formula	symmetry	functional	magnetisation [T]
PuHCl6	C2/c, no. 15	r2SCAN+rVV10	0.16